Computed values

* In1 N2 P1 Zr4 in #187: r²SCAN PDOS(EF) of zirconium 4d orbitals per eV per atom of Zr 0.45, PDOS(EF) of indium 5s orbitals per eV per atom of In 0.024, PDOS(EF) of indium 5p orbitals per eV per atom of In 0.18, PDOS(EF) of phosphorus 3p orbitals per eV per atom of P 0.074, PDOS(EF) of nitrogen 2p orbitals per eV per atom of N 0.053
* B10 Fe1 Y2 in #55: r²SCAN PDOS(EF) of yttrium 4d orbitals per eV per atom of Y 0.21, PDOS(EF) of iron 3d orbitals per eV per atom of Fe 0.69, PDOS(EF) of boron 2p orbitals per eV per atom of B 0.053
* Zr4MnN2 in Cmcm: r²SCAN PDOS(EF) of zirconium 4d orbitals per eV per atom of Zr 0.49, PDOS(EF) of manganese 3d orbitals per eV per atom of Mn 0.66, PDOS(EF) of nitrogen 2p orbitals per eV per atom of N 0.056
* Mo3 Ta3 W2 in #47: r²SCAN PDOS(EF) of tantalum 5d orbitals per eV per atom of Ta 0.30, PDOS(EF) of tungsten 5d orbitals per eV per atom of W 0.40, PDOS(EF) of molybdenum 4d orbitals per eV per atom of Mo 0.41